Computed values

formula	space group	case	theory	result
Sn4SbAsSe2	P2/m	-	r2SCAN+rVV10	Sb-site V_zz -4.02 ×10²¹ V/m²; EFG asymmetry parameter η at the Sb site 0.84; magnitude of the Sb quadrupole coupling constant 52.8 MHz; highest Sb NQR frequency 14.3 MHz; As-site V_zz 3.37 ×10²¹ V/m²; EFG asymmetry parameter η at the As site 0.36
SrTa2V2O11	Cm	-	DFT (r2SCAN)	E_above_hull 0.0 meV per atom; cohesive energy per atom 6.61 eV per atom; theoretical density 5.09 g/cm³; heat of formation with spin-orbit effects included -2.968 eV per atom
Cd2MgS3	Imm2	holes	r2SCAN+SOC	peak thermoelectric power factor per relaxation time at 300 K 18 ×10¹⁰ W/(m K² s); peak thermoelectric power factor per relaxation time at 600 K 48 ×10¹⁰ W/(m K² s); peak thermoelectric power factor per relaxation time at 900 K 76 ×10¹⁰ W/(m K² s)
hexagonal CaIn2P2(0001) on top of trigonal SrMg2As2(0001)	-	-	r2SCAN+rVV10	work of interfacial separation 1.10 J m⁻²; shortest interfacial contact distance 2.76 Å; dipole potential step across the interface 1.19 eV
Ba2Ag4SnBi3	P-4m2	-	r2SCAN+rVV10	mean Bader atomic volume of barium 28.8 Å^3; mean Bader atomic volume of silver 23.9 Å^3; mean Bader atomic volume of tin 29.4 Å^3; mean Bader atomic volume of bismuth 33.1 Å^3
C6H4N2O6	P21/c	-	r2SCAN+rVV10	mean Bader charge on carbon atoms 0.36 e; mean Bader charge on hydrogen atoms 0.41 e; mean Bader charge on oxygen atoms -0.73 e; mean Bader charge on nitrogen atoms 0.30 e
ordered In0.5Al0.5S	R3m	-	HSE06+D3	theoretical energy gap 1.9 eV
Sn4PdCo	P4/mmm	-	MACE-MPA-0 (machine-learned potential)	C44 21.73 GPa; ν_VRH 0.343; aggregate compressional wave velocity V_P 3.786 km s⁻¹; transverse acoustic velocity v_T in polycrystalline form 1.851 km s⁻¹; elastic Debye temperature θ_D 221.6 K